Computed values

CaCuCmO3Cl in P4/nmm | r2SCAN | energy of formation: -2.5 eV/atom
tetragonal TlSe(100) on hexagonal LaBr3(10-10) | r2SCAN+rVV10 | work of separation: 0.27 J/m² | shortest distance across: 3.27 Å | interface dipole: -0.18 eV